DFT results

r²SCAN run on CoNi2Ga3 (P-3m1, trigonal) finished: unit-cell volume (Z = 1) = 71.82 Å³, volume per atom = 11.97 Å³
r²SCAN+U run on Ca2NiO4 (I4/mmm, tetragonal) finished: cell volume V (Z = 2) = 160.3 Å³
r²SCAN run on Cs2Mg2Mo3O12 (P213) finished: cell volume V = 1287 Å³, number of atoms in the cell = 76
Tersoff (force field) run on GeSi3 (Pmm2) finished: unit-cell volume = 247.7 Å³, number of formula units Z = 3
GGA-PBE run on Sn3SiO8 (C2/m) finished: conventional cell volume = 270.7 Å³, number of formula units Z = 2
r²SCAN run on Mg5ZnSe2Te4 (P3m1, trigonal) finished: cell volume (12 atoms) = 363.6 Å³
r²SCAN+rVV10 run on RaCu2SnTe4 (I222, orthorhombic) finished: volume of the unit cell (16 atoms) = 541.3 Å³
r²SCAN+rVV10 run on uranyl oxide (Cmcm, orthorhombic) finished: volume of the conventional unit cell (Z = 4) = 229.0 Å³
PET-OMat-S (machine-learned potential) run on SiGe (P63mc, hexagonal) finished: unit-cell volume = 175.7 Å³, number of formula units Z = 4
PET-OMAD-S (machine-learned potential) run on W3TaSi8 (P4/mmm) finished: unit cell volume = 163.4 Å³, number of formula units Z = 1, volume per atom = 13.62 Å³
r²SCAN+rVV10 run on TaS4I (P2/m, monoclinic) finished: unit cell volume = 327.0 Å³, number of atoms in the cell = 12
MACE-MPA-0 (machine-learned potential) run on BaLaAsSe (R3m, rhombohedral) finished: unit-cell volume (hexagonal axes) = 400.3 Å³, number of formula units Z = 3, volume per atom = 33.36 Å³
r²SCAN run on Hf3Nb2N6 (P4/mmm, tetragonal) finished: unit cell volume = 130.8 Å³, number of formula units Z = 1
AM05 run on SrPbBr3Cl (Pmm2, orthorhombic) finished: conventional cell volume = 192.8 Å³, number of formula units Z = 1
r²SCAN run on RhAgIr6 (P4/mmm, tetragonal) finished: conventional cell volume = 115.6 Å³, number of formula units Z = 1
PET-OMat-S+D3(BJ) (machine-learned potential) run on W2SnS3Se3 (Cm) finished: cell volume (Z = 2) = 370.5 Å³